compound & space group & system & method & remark & result \\
\hline
TiAlN2(001) (P4/mmm) [rock salt (100)] with a MnPt(001) (P4/mmm) overlayer & - & - & r2SCAN+rVV10 & - & shortest interatomic distance across the interface 2.09 angstrom \\
Ba2TeF2 & I4/mmm & holes & r2SCAN+SOC & - & maximum PF/τ at room temperature 23 ×10¹⁰ W/(m K² s); maximum PF/τ at 600 K 51 ×10¹⁰ W/(m K² s); maximum PF/τ at 900 K 72 ×10¹⁰ W/(m K² s) \\
ZnLaAsO & No. 166 & (0001) surface plane, Zn termination above As, from the bulk band edges & DFT-r2SCAN & - & surface electron affinity χ 3.36 eV \\
CaBi2O6 & P-31m & - & DFT-r2SCAN & - & electron DOS effective mass 0.38 mₑ; effective density of states in the conduction band at room temperature 6e+18 cm⁻³; energy separation to the next conduction band 2.21 eV; valence-band hole effective mass 5.0 mₑ; density of states effective mass of holes 9.3 mₑ; hole effective density of states (Nv) at room temperature 7.1e+20 cm⁻³ \\
Mo2LuCsO8 & No. 164 & - & DFT-r2SCAN & - & electron effective mass 1.60 mₑ \\
AuYTe2 & No. 38 & - & HSE06+SOC & - & thermoelectric power of the undoped crystal parallel to the a axis at room temperature -1 uV/K; thermoelectric power of the undoped crystal parallel to the a axis at 600 K -1 uV/K; thermoelectric power of the undoped crystal parallel to the a axis at 900 K -2 uV/K; Seebeck tensor component Sbb at room temperature without doping -1 uV/K; Seebeck tensor component Sbb at 600 K without doping -2 uV/K; Seebeck tensor component Sbb at 900 K without doping -4 uV/K \\
Rb4P21I & Cmcm & - & r2SCAN+rVV10 & - & shear modulus 12.7 GPa; E 31.4 GPa; Poisson's ratio 0.24; crystal density 2.61 g cm⁻³; bulk modulus of elasticity 16.2 GPa; universal anisotropy index (5G_V/GR + KV/KR − 6) 3.3 \\
Al2SrSb2 & No. 166 & - & r2SCAN+SOC & The undoped crystal's own electrons and holes change the coefficient by 10 μV/K or more up to 10¹⁸ per cm³ at 300 K, up to 10¹⁹ at 600 K and up to 10¹⁹ at 900 K, and the second set's often at heavier doping and lower temperature too. Those values, of which some even have their sign reversed, hang on the gap, and on giving electrons and holes the same relaxation time. r2SCAN usually makes a gap too narrow. HSE06 gives these bands a gap of 0.29 eV & thermoelectric power of the undoped crystal parallel to the a axis at room temperature -167 uV/K; thermoelectric power of the undoped crystal parallel to the a axis at 600 K -166 uV/K; thermoelectric power of the undoped crystal parallel to the a axis at 900 K -166 uV/K; Sc (undoped, 300 K) 202 uV/K; Sc (undoped, 600 K) 147 uV/K; Sc (undoped, 900 K) 134 uV/K \\
MgAgP2O7 & No. 5 & - & DFT-r2SCAN & - & antiferromagnetic ordering temperature 28 K; mean-field estimate of the ordering temperature 47 K; asymptotic Curie temperature -43 K; energy width of the spin-wave spectrum 25 meV; spin-wave velocity along the fastest direction 18 km s⁻¹; minimum spin-wave velocity 2.3 km s⁻¹ \\
CO2 & No. 136 & - & r2SCAN+rVV10 & - & C11 12.4 GPa; C12 8.9 GPa; C13 9.6 GPa; C33 17.9 GPa; C44 9.8 GPa; C66 10.5 GPa \\
MnVS4 & C2/m & - & r2SCAN+SOC & - & V orbital magnetic moment (spin quantization axis along b) -0.020 μB \\
NbAgRb2S4 & No. 70 & - & DFT-HSE06 & - & calculated band-gap energy 3.13 eV \\
ZnInGaTe2Se2 & C2 & - & DFT-r2SCAN & signs depend on the cell's orientation & d16 coefficient for second-harmonic generation -72.7 pm/V; d23 coefficient for second-harmonic generation 47.0 pm/V; d22 coefficient for second-harmonic generation -8.24 pm/V; d14 coefficient for second-harmonic generation -2.74 pm/V \\
Fe5P4O16 & No. 2 & - & r2SCAN+U & - & average volume per atom 12.2 Å3/atom \\
TiSi2C3 & No. 156 & biaxial ε∥ = +0.5%, (10-10) plane & DFT-PBEsol & without LO-TO splitting & highest phonon wavenumber at q = 0 (without LO–TO splitting) 807 cm^-1 \\
MnCuCl6 & No. 12 & - & r2SCAN+U+rVV10 & - & Cu magnetic moment -0.57 μB; Mn magnetic moment 3.16 μB \\